formula	space group	case	method	remark	result
Sc6Al2CO	Fm-3m	Ga substituting for Al, 1 in 8	DFT-PBEsol	-	density of states within about 0.4 eV of the Fermi energy 0.452 states/eV per atom
SrCaAg₂Sb₂	P-3m1, trigonal	-	r2SCAN+rVV10	-	G 31.5 GPa; elastic modulus 78.6 GPa; Poisson ratio 0.25; mass per unit volume 6.12 g/cm³; bulk modulus of elasticity 46.8 GPa; universal anisotropic index 0.68
Cr₂VNb₂N₅	P1, triclinic	Cm ordering	DFT-HSE06	-	magnetic moment per atom 0.67 μB per atom
ScHf₇B₈C₄	R3m, rhombohedral	-	DFT-r2SCAN	-	cell volume per atom 11.0 Å3/atom
SiTe3O8	Ia-3	-	derived from a search for surface states (r2SCAN)	a learned potential puts a cut that couldn't be used 0.29 J/m² lower	surface-to-bulk band gap ratio (semilocal DFT) 45 %
MgZnS2	P-4m2	-	PET-OMat-S (machine-learned potential)	-	cell volume per atom 21.6 Å3/atom
SrCaLa2Rh	P4/mmm	-	DFT-r2SCAN	-	bulk modulus 34 GPa
NiCuPb₂	P-3m1, trigonal	-	MS2	-	calculated bandgap 0.00 eV